Compound	Symmetry	Theory	Volume [Å³ per atom]
HgAsOSe	C2	PBEsol	20.9
Sc2CF2	R-3m	r²SCAN+rVV10	13.0